| Crystal | Symmetry | Functional | Result |
|---|---|---|---|
| tetragonal BaCa₂LaCu | No. 123 | GGA-PBEsol | unit-cell volume 187.1 Å³; number of formula units Z 1; volume per atom 37.42 Å³ |
| orthorhombic SiO(SO₃) | No. 26 | r²SCAN+rVV10 | unit-cell volume 179.2 Å³; number of formula units Z 2 |
| hexagonal InGaSSe | No. 187 | DFT-LDA | unit-cell volume 193.5 Å³; number of formula units Z 2 |
| RbSi | P3m1 | rev-vdW-DF2 | unit-cell volume 145.4 Å³; number of formula units Z 2; volume per atom 36.35 Å³ |
| orthorhombic WRu₆Ti₅ | No. 65 | DFT-LDA | unit-cell volume (24 atoms) 335.9 Å³; volume per atom 14.00 Å³ |
| tetragonal Ti₂NbO₆ | No. 136 | r²SCAN | unit-cell volume (18 atoms) 196.6 Å³ |
| orthorhombic YSe₅ | No. 63 | r²SCAN+D3(BJ) | unit-cell volume (24 atoms) 657.5 Å³; volume per atom 27.40 Å³ |
| PtUO4 | P21/c | r²SCAN | unit-cell volume (12 atoms) 166.9 Å³ |
| orthorhombic Hf₂NbGa | No. 63 | GGA-PBEsol | unit-cell volume (Z = 4) 294.8 Å³ |
| InGa2PAs2 | P3m1 | DFT-LDA | unit-cell volume 137.9 Å³; number of formula units Z 1 |
| Al4NP2As | R3m | AM05 | unit-cell volume (hexagonal axes, Z = 3) 440.6 Å³; volume per atom 18.36 Å³ |
| tetragonal Pt₄Si | No. 129 | r²SCAN | unit-cell volume (10 atoms) 153.8 Å³ |